Computed values

crystal & space group & method & logarithmic derivative of the magnetic moment with respect to volume & bulk modulus under hydrostatic loading [GPa] \\
\hline
VCoNi$_2$ & Amm2, #38 & DFT-r2SCAN & 2.82 & 219 \\